First-principles data

Co3(P2O7)2 (P-1, triclinic); r²SCAN+U; band-gap shift per unit pressure -70.3 meV/GPa; calculated dE_g/d ln V 0.79 eV; calculated volume deformation potential of the minimum direct band gap 0.56 eV; d(log moment)/d(log volume) -0.02; incompressibility K 11.3 GPa